crystal  space group  method  result
wurtz-kesterite ZnLi2GeSe4  -  DFT (r2SCAN)  unit-cell volume 375.2 Å³; number of formula units Z 2
HgPdIr2O6  Cmmm  DFT (r2SCAN)  unit cell volume 236.8 Å³; number of atoms in the cell 20
CaLaRhPt  Amm2  PET-OMat-S (machine-learned potential)  conventional cell volume 189.6 Å³; number of atoms in the cell 8
AuAsP2Se7  C2  DFT-PBEsol  unit cell volume (Z = 2) 582.8 Å³